Computed values

crystal; symmetry; case; theory; result
cubic GeTe; Fm-3m; -; optB86b-vdW; magnetic moment 0.00 Bohr magnetons per atom
Pa2Tl3NaS6; C2/m; -; HSE06; calculated band-gap energy 1.65 eV
(103)-oriented Bi2Ba3O7 surface; I4/mmm; top layer a half layer of O, then Ba; r2SCAN; surface energy 0.71 J/m^2
Ru3FeDy2Si4; C222; -; MACE-MPA-0 (machine-learned potential); "Voigt–Reuss–Hill shear modulus 67.22 GPa; polycrystalline Young's modulus (Hill) 172.6 GPa; Poisson's ratio (Hill) 0.284; longitudinal acoustic velocity (polycrystalline average) 5.262 km/s; polycrystalline shear wave velocity 2.890 km/s; Debye temperature from elastic constants 377.3 K"
HfTeSe4; P2/m; -; r2SCAN+rVV10; formation energy per atom -0.76 eV per atom
GeWO4; C2/m; -; r2SCAN; "mass density 8.70 g cm⁻³; cohesive energy of the solid 5.81 eV per atom"
Cs3BaMg2F9; P-3m1; -; r2SCAN; "⟨V_Bader⟩(Cs) 31.0 Å^3; ⟨V_Bader⟩(Ba) 22.8 Å^3; ⟨V_Bader⟩(Mg) 4.8 Å^3; ⟨V_Bader⟩(F) 15.1 Å^3"
WCr4Ir; F-43m; -; r2SCAN; magnetic moment 0.00 Bohr magnetons per atom
NdMg2Ag; Fm-3m; -; r2SCAN; "minimum magnesium–silver bond distance d_min 3.09 Å; minimum neodymium–magnesium bond distance d_min 3.09 Å"
In3ZnNb12; Pmmm; -; r2SCAN; "abs. cross section per particle volume (small sphere in water, 400–700 nm) 12 μm²/μm³; abs. cross section per particle volume (small sphere in water, 700–1350 nm) 4.4 μm²/μm³"
AlRh2Zr2; Immm; -; r2SCAN; "bandwidth of hyperbolic dispersion 0.00 eV; avg. Im ε_inter for λ from 800 to 2500 nm 36"
YLi3As2; P-3m1; on the lattice of Li3AcAs2; HSE12; calculated band-gap energy 1.14 eV
FeBa2Cl6; P21/c; -; r2SCAN+U+rVV10; "mean net atomic charge of Ba from Bader analysis 1.62 e; mean net atomic charge of Fe from Bader analysis 1.35 e; mean net atomic charge of Cl from Bader analysis -0.77 e"
Al2BaS2Se2; Cccm; -; PBEsol; "hole effective mass (harmonic mean over directions) 0.673 mₑ; Voigt–Reuss–Hill shear modulus 19.29 GPa; polycrystalline Young's modulus (Hill) 48.62 GPa; Poisson's ratio (Hill) 0.260; longitudinal acoustic velocity (polycrystalline average) 4.010 km/s; polycrystalline shear wave velocity 2.283 km/s"
In3Sc2La; P4/mmm; -; r2SCAN; "absolute value of the nuclear quadrupole coupling constant of scandium 1.25 MHz; highest Sc NQR frequency 0.269 MHz"
KAcSe2; R-3m; -3% biaxial strain in the (0001) plane; r2SCAN; "energy difference ΔE with respect to the unstrained lattice 14.78 meV atom⁻¹; mean in-plane stress σ_∥ (positive = tensile) -2.338 GPa"